Ir4PSi [P4/mmm] was studied in r²SCAN, where its elastic constant (C11) equals 402 GPa, its elastic constant (C12) equals 310 GPa, its elastic constant (C13) equals 155 GPa, its elastic constant (C33) equals 553 GPa, its elastic constant (C44) equals 38.6 GPa and its elastic constant (C66) equals 200 GPa. Within r²SCAN, Pt2Sc2Sr [I4/mmm] is found to have an elastic constant (C11) of 113 GPa, an elastic constant (C12) of 70.6 GPa, an elastic constant (C13) of 67.1 GPa, an elastic constant (C33) of 121 GPa, an elastic constant (C44) of 22.1 GPa and an elastic constant (C66) of 36.1 GPa. AgCuZr6 [I4/mmm] was studied in r²SCAN, where its elastic constant (C11) equals 143 GPa, its elastic constant (C12) equals 81.8 GPa, its elastic constant (C13) equals 88.4 GPa, its elastic constant (C33) equals 140 GPa, its elastic constant (C44) equals 63.2 GPa and its elastic constant (C66) equals 62.0 GPa. Within r²SCAN, S2Sc5 [C2/c] is found to have an elastic constant (C11) of 115 GPa, an elastic constant (C12) of 40.3 GPa, an elastic constant (C13) of 54.0 GPa, an elastic constant (C22) of 126 GPa, an elastic constant (C23) of 57.8 GPa and an elastic constant (C33) of 150 GPa. ordered Hf0.25Zr0.75Co2 [R3m] was studied in r²SCAN, where its elastic constant (C11) equals 286 GPa, its elastic constant (C12) equals 117 GPa, its elastic constant (C13) equals 108 GPa, its elastic constant (C33) equals 294 GPa, its elastic constant (C44) equals 73.8 GPa and its elastic constant (C14) equals -13.2 GPa. Within r²SCAN, F6Rb2Ti [P6_3mc] is found to have an elastic constant (C11) of 42.6 GPa, an elastic constant (C12) of 17.2 GPa, an elastic constant (C13) of 16.7 GPa, an elastic constant (C33) of 35.9 GPa and an elastic constant (C44) of 12.1 GPa. La3SiTe2 [Immm] was studied in r2SCAN+rVV10, where its elastic constant (C44) equals 21.4 GPa, its elastic constant (C55) equals 62.9 GPa and its elastic constant (C66) equals 20.9 GPa. CGeRu2Y [Cmcm] was studied in r²SCAN, where its elastic constant (C44) equals 58.9 GPa, its elastic constant (C55) equals 96.4 GPa and its elastic constant (C66) equals 66.7 GPa. Ga4Ru2Sc3 [C2/m] was studied in r²SCAN, where its elastic constant (C44) equals 58.2 GPa, its elastic constant (C55) equals 86.8 GPa, its elastic constant (C66) equals 58.7 GPa, its elastic constant (C15) equals -10.9 GPa, its elastic constant (C25) equals -25.2 GPa and its elastic constant (C35) equals -23.9 GPa. wurtzite CoO was studied in r2SCAN+U, where its elastic constant (C11) equals 193 GPa, its elastic constant (C12) equals 125 GPa, its elastic constant (C13) equals 113 GPa, its elastic constant (C33) equals 213 GPa and its elastic constant (C44) equals 30.0 GPa. Within r2SCAN+U, CoFeO8Sr4 [Cmmm] is found to have an elastic constant (C44) of 63.6 GPa, an elastic constant (C55) of 76.9 GPa and an elastic constant (C66) of 63.7 GPa. Au2FeInO6 [C2/c] was studied in r2SCAN+U, where its elastic constant (C11) equals 383 GPa, its elastic constant (C12) equals 142 GPa, its elastic constant (C13) equals 143 GPa, its elastic constant (C22) equals 285 GPa, its elastic constant (C23) equals 127 GPa and its elastic constant (C33) equals 173 GPa. C3Ti2W2 [C2/m] was studied in r²SCAN, where its elastic constant (C46) equals -5.3 GPa. BaSrMgP2 [Cmc21] was studied in r2SCAN+rVV10, where its elastic constant (C44) equals 26.8 GPa, its elastic constant (C55) equals 36.4 GPa and its elastic constant (C66) equals 37.8 GPa. ordered CdTe0.5Se0.5 [P3m1] was studied in r2SCAN+rVV10, where its elastic constant (C11) equals 65.9 GPa, its elastic constant (C12) equals 40.3 GPa, its elastic constant (C13) equals 33.8 GPa, its elastic constant (C33) equals 76.9 GPa, its elastic constant (C44) equals 11.2 GPa and its elastic constant (C14) equals -1.1 GPa. Within r²SCAN, AlCFeMn2 [P4/mmm] is found to have an elastic constant (C11) of 270 GPa, an elastic constant (C12) of 47.3 GPa, an elastic constant (C13) of 70.6 GPa, an elastic constant (C33) of 319 GPa, an elastic constant (C44) of 74.4 GPa and an elastic constant (C66) of 56.3 GPa.